Computed values

Formula	Space group	Case	Method	Remark	Result
monoclinic In1 Ni2 Si4 Y4	C2/m, no. 12	-	r²SCAN	-	density of states at the Fermi level 0.30 per eV per atom
orthorhombic Ca2 Fe1 O4	Cmce, no. 64	-	r²SCAN	-	atomic volume 11.8 A^3/atom
monoclinic Ca4 P8 Sr1	C2/m, no. 12	V_P, Wyck. 4i, x/a = 0.45, y/b = 0, z/c = 0.34	DD-RSH-CAM	-	(1+/0) CTL above the VBM 1.95 eV; (1+/0) CTL below the CBM 0.03 eV
cubic ordered Mg0.25Cd0.75Se	P-43m, no. 215	Sb_Se, 1/16 substitution	HSE	-	calculated widest gap in the density of states around E_F 1.425 eV; calculated E_LUMO − E_HOMO 0.000 eV
tetragonal C3 Cr4 N1 Ti4	I4mm, no. 107	-	MACE-MPA-0 (machine-learned potential)	-	lowest optical phonon frequency at Γ (imaginary shown as negative) 166.2 1/cm
triclinic C49H26	P1, no. 1	-	r²SCAN+rVV10	-	hull distance 345 meV/atom; cohesive energy 5.61 eV/atom; volumetric mass density 1.38 g/cc
(010) monoclinic Ag2 Ba3 Sn2 surface	C2/m, no. 12	9.9 Å thick	r²SCAN+SOC	doubtful: it includes the strain energy of another functional's geometry	γ_surf 0.63 J m⁻²
Ge0.26Se0.37S0.37 glass	-	-	a learned potential	-	specific mass 3.113 g/cc; number of atoms per unit volume 31.266 atoms/nm³; ⟨r⟩ 2.527